RPA+ on HSE06's orbitals gives Ag interstitial migration in tetragonal strontium titanate (q = +1) (remark: this method missed its lab check) an Em (3D) of 1.38 eV.